First-principles data

Q: What does r2SCAN meta-GGA give for CuAu-I-type IrMn?
A: The volume-normalised absorption cross-section of a small spherical particle in water over 400–700 nm is 5.9 μm²/μm³ and the volume-normalised absorption cross-section of a small spherical particle in water over 700–1350 nm is 3.1 μm²/μm³.

Q: What does r2SCAN meta-GGA give for Al7Zn2Ca3 (#166)?
A: The volume-normalised absorption cross-section of a small spherical particle in water over 400–700 nm is 13 μm²/μm³ and the volume-normalised absorption cross-section of a small spherical particle in water over 700–1350 nm is 3.7 μm²/μm³.

Task: estimate the r2SCAN meta-GGA result for Sn4Zn3AuSr2 (#115).
Answer: volume-normalised absorption cross-section of a small spherical particle in water over 400–700 nm 13 μm²/μm³ and volume-normalised absorption cross-section of a small spherical particle in water over 700–1350 nm 6.5 μm²/μm³

Q: What does r2SCAN meta-GGA give for Ca3Ag5 (P-62m)?
A: The volume-normalised absorption cross-section of a small spherical particle in water over 400–700 nm is 37 μm²/μm³ and the volume-normalised absorption cross-section of a small spherical particle in water over 700–1350 nm is 5.2 μm²/μm³.